Computed values

Calculations on tetragonal CrSrO$_{2}$ (P4/mmm) with optB88-vdW (remark: not the ground state) yield a volume of the conventional unit cell (Z = 1) of 54.63 Å³ and a volume per atom of 13.66 Å³.

Calculations on HfGe2SiO8 (I-4m2) with DFT-PBEsol yield a unit-cell volume of 254.8 Å³ and a number of formula units Z of 2.